We ran PET-OMAD-S (machine-learned potential) on bcc V (at 12 GPa) and found that its elastic stiffness constant C11 is 266.7 GPa, its elastic stiffness constant C12 is 170.6 GPa and its elastic stiffness constant C44 is -7.30 GPa. Experiment gives V (Im-3m) at ambient pressure a C44 of 42.6 GPa (single crystal). Experiment gives V (bcc, Im-3m) at ambient pressure a C11 of 229 GPa and a C12 of 118.7 GPa (single crystal, 298 K).
We ran PBEsol on Cs2AgYCl6 (space group Fm-3m, cubic) and found that its elastic stiffness constant C11 is 44.99 GPa and its elastic stiffness constant C12 is 19.80 GPa.
When NiCu2Pt (space group F-43m, cubic) is calculated with EAM (force field) (remark: doubtful: the cell is unstable against strain in DFT), the elastic stiffness constant C11 is 151.6 GPa, the elastic stiffness constant C12 is 156.6 GPa and the elastic stiffness constant C44 is 97.87 GPa.
We ran PET-OMAD-S (machine-learned potential) on Pb2HgTe3 (space group P-3m1) and found that its elastic stiffness constant C11 is 50.25 GPa, its elastic stiffness constant C12 is 44.91 GPa, its elastic stiffness constant C13 is 37.19 GPa, its elastic stiffness constant C33 is 56.93 GPa and its elastic stiffness constant C44 is 2.81 GPa.
When LiBiTe2 (space group I4_1/amd, tetragonal) is calculated with PET-OMat-S (machine-learned potential), the elastic stiffness constant C11 is 83.71 GPa, the elastic stiffness constant C12 is 12.43 GPa, the elastic stiffness constant C13 is 10.64 GPa, the elastic stiffness constant C33 is 52.84 GPa, the elastic stiffness constant C44 is -6.20 GPa and the largest normal-mode wavenumber at the simulation cell's Brillouin-zone center is 159.2 1/cm.
When TiAgCuW (space group P4mm, tetragonal) is calculated with MACE-MPA-0 (machine-learned potential), the elastic stiffness constant C11 is 213.7 GPa, the elastic stiffness constant C12 is 107.0 GPa, the elastic stiffness constant C13 is 124.8 GPa, the elastic stiffness constant C33 is 169.9 GPa and the elastic stiffness constant C44 is 43.65 GPa.
We ran PET-OMat-S (machine-learned potential) on AuZnAs (space group F-43m) (remark: doubtful: the cell is unstable against strain in DFT) and found that its elastic stiffness constant C11 is 61.80 GPa, its elastic stiffness constant C12 is 82.82 GPa and its elastic stiffness constant C44 is -516.0 GPa.
When CdAuSn (space group P6_3/mmc, hexagonal) is calculated with PBEsol (remark: doubtful: the cell is unstable against strain in DFT), the elastic stiffness constant C11 is 54.38 GPa, the elastic stiffness constant C12 is 115.0 GPa, the elastic stiffness constant C13 is 60.93 GPa, the elastic stiffness constant C33 is 136.4 GPa and the elastic stiffness constant C44 is -0.01 GPa.